- orthorhombic germanium dioxide (Ama2): r²SCAN + SOC valence spin splitting 0.00 meV, conduction spin splitting 0.00 meV